Computed values

* stannite-type Cu2HgSiTe4: AM05 cell volume V 450.7 Å³, number of formula units Z 2
* K2AlHF4 (P4/mmm): r²SCAN unit cell volume 125.0 Å³, number of atoms in the cell 8
* K2ScInO4 (No. 10): GGA-PBEsol volume of the unit cell 111.5 Å³, number of formula units Z 1
* InGaO3 (No. 155): CHGNet 0.3.0 (machine-learned potential) volume of the unit cell (hexagonal axes) 348.5 Å³, number of formula units Z 6
* HfGe (No. 63): AM05 unit-cell volume 141.3 Å³, number of formula units Z 4
* Rb2AuCl (No. 166): GGA-PBEsol unit cell volume (hexagonal axes, 12 atoms) 451.6 Å³
* YHfCoAs2 (No. 186): r²SCAN conventional cell volume (10 atoms) 187.1 Å³
* C19H14NP (P-1): r2SCAN+rVV10 unit cell volume 709.8 Å³, number of formula units Z 2, volume per atom 10.14 Å³
* In3Te4 (No. 166): r2SCAN+D3(BJ) unit cell volume (hexagonal axes, 21 atoms) 651.3 Å³
* Rb2TlPt3Ir3B7N7Te12 (No. 143): r2SCAN+rVV10 unit cell volume 800.1 Å³, number of formula units Z 1
* CsCl-type PtAl: GGA-PBEsol volume of the unit cell (Z = 1) 28.66 Å³
* Mn2Fe2Tc2O9 (No. 165): r²SCAN unit cell volume 319.5 Å³, number of atoms in the cell 30, volume per atom 10.65 Å³